Simulation summary

C14H6Br2O2 [P-1] (at 2 GPa) was studied in r²SCAN+D3(BJ) (remark: doubtful), where its hole effective mass m_h* harmonically averaged over directions equals 5.417 m_0.